Simulation summary

ZrGeTeSe₃ (Cmc2₁, no. 36), free carriers (electrons) by r²SCAN + spin-orbit coupling (remark: The undoped crystal's own electrons and holes change the coefficient by 10 μV/K or more up to 10¹⁸ per cm³ at 600 K and up to 10¹⁹ at 900 K, and the second set's often at heavier doping and lower temperature too. Those values hang on the gap, and on giving electrons and holes the same relaxation time. r2SCAN usually makes a gap too narrow. HSE06 gives these bands a gap of 0.86 eV) -> peak τ-scaled power factor σS²/τ at 300 K 8.3 ×10¹⁰ W/(m K² s), peak τ-scaled power factor σS²/τ at 600 K 20 ×10¹⁰ W/(m K² s), peak τ-scaled power factor σS²/τ at 900 K 28 ×10¹⁰ W/(m K² s)
Cs2ZrCl6 (Fm-3m), electrons by HSE06 + spin-orbit coupling -> peak τ-scaled power factor σS²/τ at 300 K 22 ×10¹⁰ W/(m K² s), peak τ-scaled power factor σS²/τ at 600 K 26 ×10¹⁰ W/(m K² s), peak τ-scaled power factor σS²/τ at 900 K 26 ×10¹⁰ W/(m K² s)
ZrRhP (Pnma, no. 62), free carriers (electrons) by r²SCAN + spin-orbit coupling (remark: The undoped crystal's own electrons and holes change the coefficient by 10 μV/K or more up to 10²⁰ per cm³ at 300 K, up to 10²⁰ at 600 K and up to 10²¹ at 900 K, and the second set's often at heavier doping and lower temperature too. Those values, of which some even have their sign reversed, hang on the overlap, and on giving electrons and holes the same relaxation time. r2SCAN can close a real gap. HSE06 gives these bands no gap) -> peak τ-scaled power factor σS²/τ at 300 K 5.5 ×10¹⁰ W/(m K² s), peak τ-scaled power factor σS²/τ at 600 K 10 ×10¹⁰ W/(m K² s), peak τ-scaled power factor σS²/τ at 900 K 14 ×10¹⁰ W/(m K² s)
Li₂La₂Ti₃O₁₀ (I4/mmm, no. 139), free carriers (electrons) by HSE06 + spin-orbit coupling -> peak τ-scaled power factor σS²/τ at 300 K 4.5 ×10¹⁰ W/(m K² s), peak τ-scaled power factor σS²/τ at 600 K 10 ×10¹⁰ W/(m K² s), peak τ-scaled power factor σS²/τ at 900 K 17 ×10¹⁰ W/(m K² s)
YMoN3 (Ama2), electrons by HSE06 + spin-orbit coupling -> peak τ-scaled power factor σS²/τ at 300 K 7.4 ×10¹⁰ W/(m K² s), peak τ-scaled power factor σS²/τ at 600 K 14 ×10¹⁰ W/(m K² s), peak τ-scaled power factor σS²/τ at 900 K 21 ×10¹⁰ W/(m K² s)
CdZn3Se4 (P-43m), electrons by r²SCAN + spin-orbit coupling -> peak τ-scaled power factor σS²/τ at 300 K 1.4 ×10¹⁰ W/(m K² s), peak τ-scaled power factor σS²/τ at 600 K 3.7 ×10¹⁰ W/(m K² s), peak τ-scaled power factor σS²/τ at 900 K 6.7 ×10¹⁰ W/(m K² s)
cubic CsSnCl3 (Pm-3m), electrons by HSE06 + spin-orbit coupling -> peak τ-scaled power factor σS²/τ at 300 K 3.3 ×10¹⁰ W/(m K² s), peak τ-scaled power factor σS²/τ at 600 K 15 ×10¹⁰ W/(m K² s), peak τ-scaled power factor σS²/τ at 900 K 35 ×10¹⁰ W/(m K² s)
delafossite copper indium oxide (R3̄m, no. 166), free carriers (electrons) by HSE06 + spin-orbit coupling -> peak τ-scaled power factor σS²/τ at 300 K 2.8 ×10¹⁰ W/(m K² s), peak τ-scaled power factor σS²/τ at 600 K 8.0 ×10¹⁰ W/(m K² s), peak τ-scaled power factor σS²/τ at 900 K 14 ×10¹⁰ W/(m K² s)
Ca₂GaNbO₆ (C2/m, no. 12), free carriers (electrons) by HSE06 + spin-orbit coupling -> peak τ-scaled power factor σS²/τ at 300 K 9.8 ×10¹⁰ W/(m K² s), peak τ-scaled power factor σS²/τ at 600 K 26 ×10¹⁰ W/(m K² s), peak τ-scaled power factor σS²/τ at 900 K 34 ×10¹⁰ W/(m K² s)
half-Heusler TaPtGa, hole carriers by HSE06 + spin-orbit coupling -> peak τ-scaled power factor σS²/τ at 300 K 24 ×10¹⁰ W/(m K² s), peak τ-scaled power factor σS²/τ at 600 K 65 ×10¹⁰ W/(m K² s), peak τ-scaled power factor σS²/τ at 900 K 110 ×10¹⁰ W/(m K² s)
Y₃CuSnS₇ (P6₃, no. 173), free carriers (electrons) by HSE06 + spin-orbit coupling -> peak τ-scaled power factor σS²/τ at 300 K 10 ×10¹⁰ W/(m K² s), peak τ-scaled power factor σS²/τ at 600 K 23 ×10¹⁰ W/(m K² s), peak τ-scaled power factor σS²/τ at 900 K 29 ×10¹⁰ W/(m K² s)
Zr₃O₃N₂ (Cm, no. 8), hole carriers by HSE06 + spin-orbit coupling -> peak τ-scaled power factor σS²/τ at 300 K 26 ×10¹⁰ W/(m K² s), peak τ-scaled power factor σS²/τ at 600 K 39 ×10¹⁰ W/(m K² s), peak τ-scaled power factor σS²/τ at 900 K 48 ×10¹⁰ W/(m K² s)
Sr₃MgPtO₆ (R3̄c, no. 167), hole carriers by r²SCAN + spin-orbit coupling (remark: The holes are so heavy that they may hop rather than move in bands, which the calculation assumes) -> peak τ-scaled power factor σS²/τ at 300 K 7.5 ×10¹⁰ W/(m K² s), peak τ-scaled power factor σS²/τ at 600 K 6.1 ×10¹⁰ W/(m K² s), peak τ-scaled power factor σS²/τ at 900 K 4.9 ×10¹⁰ W/(m K² s)
BaCaAs₂ (P6̄2m, no. 189), free carriers (electrons) by HSE06 + spin-orbit coupling -> peak τ-scaled power factor σS²/τ at 300 K 25 ×10¹⁰ W/(m K² s), peak τ-scaled power factor σS²/τ at 600 K 46 ×10¹⁰ W/(m K² s), peak τ-scaled power factor σS²/τ at 900 K 60 ×10¹⁰ W/(m K² s)
Ca₅As₃F (I4/mcm, no. 140), free carriers (electrons) by r²SCAN + spin-orbit coupling -> peak τ-scaled power factor σS²/τ at 300 K 11 ×10¹⁰ W/(m K² s), peak τ-scaled power factor σS²/τ at 600 K 29 ×10¹⁰ W/(m K² s), peak τ-scaled power factor σS²/τ at 900 K 42 ×10¹⁰ W/(m K² s)
SbTeSe (C2/m, no. 12), free carriers (electrons) by HSE06 + spin-orbit coupling -> peak τ-scaled power factor σS²/τ at 300 K under the constraint abs(S) ≥ 100 μV K⁻¹ 4.1 ×10¹⁰ W/(m K² s), peak τ-scaled power factor σS²/τ at 600 K under the constraint abs(S) ≥ 100 μV K⁻¹ 35 ×10¹⁰ W/(m K² s)
Ga₄SiO₈ (C2/m, no. 12), hole carriers by r²SCAN + spin-orbit coupling (remark: The holes are so heavy that they may hop rather than move in bands, which the calculation assumes) -> peak τ-scaled power factor σS²/τ at 300 K 8.3 ×10¹⁰ W/(m K² s), peak τ-scaled power factor σS²/τ at 600 K 13 ×10¹⁰ W/(m K² s), peak τ-scaled power factor σS²/τ at 900 K 16 ×10¹⁰ W/(m K² s)
Bi₃SbTe₆ (R3̄m, no. 166), hole carriers by HSE06 + spin-orbit coupling -> peak τ-scaled power factor σS²/τ at 300 K 17 ×10¹⁰ W/(m K² s), peak τ-scaled power factor σS²/τ at 600 K 33 ×10¹⁰ W/(m K² s), peak τ-scaled power factor σS²/τ at 900 K 44 ×10¹⁰ W/(m K² s)
aphthitalite (tripotassium sodium disulfate), free carriers (electrons) by r²SCAN + spin-orbit coupling -> peak τ-scaled power factor σS²/τ at 300 K 3.0 ×10¹⁰ W/(m K² s), peak τ-scaled power factor σS²/τ at 600 K 8.3 ×10¹⁰ W/(m K² s), peak τ-scaled power factor σS²/τ at 900 K 15 ×10¹⁰ W/(m K² s)
Bi(CO₃)F (P6̄2m, no. 189), free carriers (electrons) by r²SCAN + spin-orbit coupling -> peak τ-scaled power factor σS²/τ at 300 K 5.8 ×10¹⁰ W/(m K² s), peak τ-scaled power factor σS²/τ at 600 K 16 ×10¹⁰ W/(m K² s), peak τ-scaled power factor σS²/τ at 900 K 24 ×10¹⁰ W/(m K² s)
Ba2V2O7 (P-1), holes by r²SCAN + spin-orbit coupling (remark: The holes are so heavy that they may hop rather than move in bands, which the calculation assumes) -> peak τ-scaled power factor σS²/τ at 300 K 9.0 ×10¹⁰ W/(m K² s), peak τ-scaled power factor σS²/τ at 600 K 8.4 ×10¹⁰ W/(m K² s), peak τ-scaled power factor σS²/τ at 900 K 8.1 ×10¹⁰ W/(m K² s)
Ag₂CuSbS₄ (I4̄2m, no. 121), free carriers (electrons) by HSE06 + spin-orbit coupling -> peak τ-scaled power factor σS²/τ at 300 K under the constraint abs(S) ≥ 100 μV K⁻¹ 1.5 ×10¹⁰ W/(m K² s), peak τ-scaled power factor σS²/τ at 600 K under the constraint abs(S) ≥ 100 μV K⁻¹ 13 ×10¹⁰ W/(m K² s)
Cu₂MgSnTe₄ (I4̄, no. 82), hole carriers by r²SCAN + spin-orbit coupling (remark: The undoped crystal's own electrons and holes change the coefficient by 10 μV/K or more up to 10¹⁹ per cm³ at 300 K, up to 10²⁰ at 600 K and up to 10²⁰ at 900 K, and the second set's often at heavier doping and lower temperature too. Those values, of which some even have their sign reversed, hang on the gap, and on giving electrons and holes the same relaxation time. r2SCAN usually makes a gap too narrow. HSE06 gives these bands a gap of 0.54 eV) -> peak τ-scaled power factor σS²/τ at 300 K 5.2 ×10¹⁰ W/(m K² s), peak τ-scaled power factor σS²/τ at 600 K 19 ×10¹⁰ W/(m K² s), peak τ-scaled power factor σS²/τ at 900 K 37 ×10¹⁰ W/(m K² s)
Ba₂ZrTaS₆ (P2₁/c, no. 14), free carriers (electrons) by r²SCAN + spin-orbit coupling (remark: The undoped crystal's own electrons and holes change the coefficient by 10 μV/K or more up to 10²¹ per cm³ at 300 K, up to 10²¹ at 600 K and up to 10²¹ at 900 K, and the second set's often at heavier doping and lower temperature too. Those values hang on the overlap, and on giving electrons and holes the same relaxation time. r2SCAN can close a real gap. HSE06 gives these bands no gap) -> peak τ-scaled power factor σS²/τ at 300 K 2.1 ×10¹⁰ W/(m K² s), peak τ-scaled power factor σS²/τ at 600 K 8.0 ×10¹⁰ W/(m K² s), peak τ-scaled power factor σS²/τ at 900 K 16 ×10¹⁰ W/(m K² s)
Mg₂CdZn₂Se₅ (Imm2, no. 44), hole carriers by HSE06 + spin-orbit coupling -> peak τ-scaled power factor σS²/τ at 300 K 6.2 ×10¹⁰ W/(m K² s), peak τ-scaled power factor σS²/τ at 600 K 13 ×10¹⁰ W/(m K² s), peak τ-scaled power factor σS²/τ at 900 K 23 ×10¹⁰ W/(m K² s)
BaSrCaSeO₆ (F4̄3m, no. 216), free carriers (electrons) by HSE06 + spin-orbit coupling -> peak τ-scaled power factor σS²/τ at 300 K 6.0 ×10¹⁰ W/(m K² s), peak τ-scaled power factor σS²/τ at 600 K 18 ×10¹⁰ W/(m K² s), peak τ-scaled power factor σS²/τ at 900 K 30 ×10¹⁰ W/(m K² s)
Sn2Nb2O7 (C2/m), electrons by HSE06 + spin-orbit coupling -> peak τ-scaled power factor σS²/τ at 300 K 15 ×10¹⁰ W/(m K² s), peak τ-scaled power factor σS²/τ at 600 K 37 ×10¹⁰ W/(m K² s), peak τ-scaled power factor σS²/τ at 900 K 47 ×10¹⁰ W/(m K² s)
Cu₂InBSe₄ (I4̄, no. 82), free carriers (electrons) by r²SCAN + spin-orbit coupling -> peak τ-scaled power factor σS²/τ at 300 K 1.9 ×10¹⁰ W/(m K² s), peak τ-scaled power factor σS²/τ at 600 K 7.5 ×10¹⁰ W/(m K² s), peak τ-scaled power factor σS²/τ at 900 K 16 ×10¹⁰ W/(m K² s)
LiSrSb (Pnma), holes by r²SCAN + spin-orbit coupling (remark: The undoped crystal's own electrons and holes change the coefficient by 10 μV/K or more up to 10¹⁸ per cm³ at 900 K, and the second set's often at heavier doping and lower temperature too. Those values hang on the gap, and on giving electrons and holes the same relaxation time. r2SCAN usually makes a gap too narrow. HSE06 gives these bands a gap of 1.01 eV) -> peak τ-scaled power factor σS²/τ at 300 K under the constraint abs(S) ≥ 100 μV K⁻¹ 2.9 ×10¹⁰ W/(m K² s)
La₃TaO₇ (Cmmm, no. 65), hole carriers by HSE06 + spin-orbit coupling -> peak τ-scaled power factor σS²/τ at 300 K 24 ×10¹⁰ W/(m K² s), peak τ-scaled power factor σS²/τ at 600 K 40 ×10¹⁰ W/(m K² s), peak τ-scaled power factor σS²/τ at 900 K 44 ×10¹⁰ W/(m K² s)
YMgInS4 (Imma), holes by r²SCAN + spin-orbit coupling (remark: The undoped crystal's own electrons and holes change the coefficient by 10 μV/K or more up to 10¹⁸ per cm³ at 900 K, and the second set's often at heavier doping and lower temperature too. Those values hang on the gap, and on giving electrons and holes the same relaxation time. r2SCAN usually makes a gap too narrow. HSE06 gives these bands a gap of 1.69 eV) -> peak τ-scaled power factor σS²/τ at 300 K under the constraint abs(S) ≥ 100 μV K⁻¹ 13 ×10¹⁰ W/(m K² s)
Cu2MgSiSe3S (Cm), holes by r²SCAN + spin-orbit coupling -> peak τ-scaled power factor σS²/τ at 300 K 18 ×10¹⁰ W/(m K² s), peak τ-scaled power factor σS²/τ at 600 K 50 ×10¹⁰ W/(m K² s), peak τ-scaled power factor σS²/τ at 900 K 70 ×10¹⁰ W/(m K² s)